DFT results

| Compound | Space group | Method | Mean lattice thermal conductivity with one isotope of each element at 300 K by the Boltzmann equation in r2SCAN [W/(m K)] | Share of the heat-carrying phonons' scattering that is by four-phonon collisions at 300 K by the Boltzmann equation in r2SCAN [%] |
|---|---|---|---|---|
| LiCaGaN₂ (lithium calcium gallium nitride) | P2₁/c, no. 14 | r²SCAN | 8.19 | 5 |
| RaCeN2 | P63/mmc | r²SCAN | 1.99 | 13 |
| layered LiRhO2 | R-3m | r²SCAN | 6.37 | 33 |
| CaBeAsF | P4/nmm | r²SCAN | 9.95 | 8 |
| Y6UO12 | R-3 | r²SCAN | 4.96 | 9 |
| SrAu₂O₄ (strontium gold oxide) | I4₁/a, no. 88 | r²SCAN | 14.72 | 5 |